With r2SCAN+rVV10, we obtain for lanarkite-type Pb₂O(SeO₄) a bulk modulus K of 48 GPa.
With PBE force theorem, we obtain for orthorhombic MnAgAu [Pnma] (transition: Curie) a θCW (magnetic force theorem) of 879 K, a spin-wave bandwidth (magnetic force theorem) of 152 meV and a coefficient D of the long-wavelength magnon dispersion ħω ≈ Dq² from the force theorem of 309 meV Å².
With lattice dynamics at Γ (perturbation theory in HSE06, with r2SCAN's k-mesh correction), we obtain for LiClO4 [Pnma] a wavenumber of the lowest optical phonon at the Γ point of -132 cm^-1 and a highest Γ-point phonon frequency without LO–TO splitting of 1232 cm^-1.
Calculations on trigonal VMoC [P3m1] with WC yield a theoretical bandgap energy of 0.00 eV. Measurements on VMoC (hexagonal) find a band gap of 0 eV (a metal, no gap).
With r2SCAN, we obtain for cubic ThGe [Fm3̄m] a ΔEf of -0.91 eV per atom.
With PBEsol+DMFT at 600 K with a fixed double counting, paramagnetic, we obtain for L21 Fe₂TiAl (double counting: fixed, kelvin: 600) an Eg (DMFT, paramagnetic) of 0.0 eV, a m*/m_band (DMFT) of 1.5, a coefficient of the T-linear electronic heat capacity per formula unit in DMFT of 20.8 mJ/(mol K²), a largest PM-state long-lived site magnetic moment along one axis calculated with DMFT of 0.5 μB and a maximum instantaneous local moment along a single axis (DMFT) of 1.75 μB.
Calculations on monoclinic AsSeBr [P2₁/m] with vdW-DF-cx yield a total magnetic moment per atom of 0.00 μB/atom.
With r2SCAN, we obtain for Fe3Si [P63/mmc] a mass per unit volume of 7.09 g cm⁻³, an E_coh per atom of 4.82 eV per atom and a D(EF) of 0.56 per eV per atom. As measured, Fe3Si (cubic, Fm-3m) has a density of 7.23 g/cm³.
With PBEsol, we obtain for AgPdSn2 [P-3m1] a resistivity ρ at 300 K of 11.6 uOhm cm.
Calculations on tetragonal triuranium disilicide (U₃Si₂) [P4/mbm] with r2SCAN yield a maximum magnetic moment on an individual atom of 2.13 μB, a net magnetization of 0.00 T, a spin polarization ratio at the Fermi energy (absolute value) of 0.0 % and an energy advantage of parallel spin alignment over the best alternative arrangement of -21 meV per magnetic atom.
With r2SCAN, we obtain for hexagonal LiSc₂HfC₂ [P6₃/mmc] a mass per unit volume of 4.76 g cm⁻³, a signed distance to the hull of all other phases (positive above) of 34 meV atom⁻¹, an E_coh per atom of 5.82 eV per atom and a D(EF) of 0.39 per eV per atom.
With PBE, we obtain for trigonal Mg₄SeTe₃ [P3m1] (remark: doubtful: it includes the strain energy of another functional's geometry) a ΔEf of -0.96 eV per atom.